DFT results

Within r2SCAN, Ba₄Ce₃O₁₀ (I4/mmm, #139) is found to have an electron density-of-states effective mass of 43 m_0, a 300 K effective density of conduction-band states NC of 7.1e+21 cm^-3, a spacing of the two lowest CBs of 0.00 eV, a hole mass of 4.7 m_0, a mdh* of 11 m_0 and an effective DOS Nv (T = 300 K) of 8.6e+20 cm^-3.
KCu₂AsS₃ (P1̄, #2) was studied in r2SCAN, where its electron density-of-states effective mass equals 3.8 m_0, its 300 K effective density of conduction-band states NC equals 1.8e+20 cm^-3, its spacing of the two lowest CBs equals 0.01 eV, its hole mass equals 1.3 m_0, its mdh* equals 1.7 m_0 and its effective DOS Nv (T = 300 K) equals 5.3e+19 cm^-3.
Within r2SCAN+rVV10, C₁₄H₁₈ (P2₁/c, #14) is found to have an electron density-of-states effective mass of 1.7 m_0, a 300 K effective density of conduction-band states NC of 5.4e+19 cm^-3, a spacing of the two lowest CBs of 0.08 eV, a hole mass of 6.5 m_0, a mdh* of 9.1 m_0 and an effective DOS Nv (T = 300 K) of 6.9e+20 cm^-3.
KNpO₄ (P2₁/c, #14) was studied in r2SCAN, where its electron density-of-states effective mass equals 40 m_0, its 300 K effective density of conduction-band states NC equals 6.3e+21 cm^-3, its spacing of the two lowest CBs equals 0.00 eV, its hole mass equals 2.4 m_0, its mdh* equals 3.0 m_0 and its effective DOS Nv (T = 300 K) equals 1.3e+20 cm^-3.
NaSn2VBr8 (P2/m) was studied in r2SCAN+U+rVV10, where its electron density-of-states effective mass equals 6.0 m_0, its 300 K effective density of conduction-band states NC equals 3.6e+20 cm^-3, its energy separation to the next conduction band of the same spin equals 0.98 eV, its hole mass equals 0.96 m_0, its mdh* equals 1.2 m_0 and its effective DOS Nv (T = 300 K) equals 3.4e+19 cm^-3.
VP3O9 (P212121) was studied in r2SCAN+U, where its electron density-of-states effective mass equals 12 m_0, its 300 K effective density of conduction-band states NC equals 1e+21 cm^-3, its energy separation to the next conduction band of the same spin equals 0.00 eV, its energy offset to the CBM of the other spin channel equals 1.28 eV, its hole mass equals 45 m_0 and its mdh* equals 13 m_0.
CaAg₂SiTe₄ (I4̄2m, #121) was studied in r2SCAN+rVV10, where its electron density-of-states effective mass equals 1.0 m_0, its 300 K effective density of conduction-band states NC equals 2.6e+19 cm^-3, its spacing of the two lowest CBs equals 0.46 eV, its hole mass equals 0.49 m_0, its mdh* equals 0.75 m_0 and its effective DOS Nv (T = 300 K) equals 1.6e+19 cm^-3.
Within r2SCAN, DyHfF₇ (P2₁, #4) is found to have an electron density-of-states effective mass of 3.2 m_0, a 300 K effective density of conduction-band states NC of 1.5e+20 cm^-3 and a spacing of the two lowest CBs of 0.03 eV.
FrMo(SO₄)₂ (P3̄, #147) was studied in r2SCAN+U, where its electron density-of-states effective mass equals 9.0 m_0, its 300 K effective density of conduction-band states NC equals 6.8e+20 cm^-3, its energy separation to the next conduction band of the same spin equals 0.02 eV, its energy offset to the CBM of the other spin channel equals 0.13 eV, its hole mass equals 16 m_0 and its mdh* equals 14 m_0.
Li2SrTiS4 (I-42m) was studied in r2SCAN, where its electron density-of-states effective mass equals 3.4 m_0, its 300 K effective density of conduction-band states NC equals 1.6e+20 cm^-3, its spacing of the two lowest CBs equals 0.09 eV, its hole mass equals 0.98 m_0, its mdh* equals 0.92 m_0 and its effective DOS Nv (T = 300 K) equals 2.2e+19 cm^-3.
Within r2SCAN+U+rVV10, CsLaMnCl₆ (P312, #149) is found to have an electron density-of-states effective mass of 32 m_0, a 300 K effective density of conduction-band states NC of 4.6e+21 cm^-3, an energy separation to the next conduction band of the same spin of 0.00 eV, an energy offset to the CBM of the other spin channel of 0.02 eV, a hole mass of 17 m_0 and a mdh* of 10 m_0.
Within r2SCAN+rVV10, Cs₂Ni₂PdS₄ (Fmmm, #69) is found to have an electron density-of-states effective mass of 4.5 m_0, a 300 K effective density of conduction-band states NC of 2.4e+20 cm^-3, a spacing of the two lowest CBs of 0.15 eV, a hole mass of 4.7 m_0, a mdh* of 7.4 m_0 and an effective DOS Nv (T = 300 K) of 5e+20 cm^-3.